DFT results

Formula	Space group	Functional	me* (DOS) [m_0]	Conduction band effective density of states Nc at room temperature [cm^-3]	Energy difference between the first and second conduction bands [eV]	Effective mass of a hole (m*h) [m_0]	Hole DOS effective mass [m_0]	VB effective density of states at room temperature [cm^-3]
C10H14B2CdCl4N2O4	P-1, #2	r2SCAN+rVV10	4.0	2e+20	0.06	2.9	7.3	5e+20
Al1 Ba1 F6 Na1	Pna21, #33	r2SCAN	0.56	1e+19	0.30	38	17	1.8e+21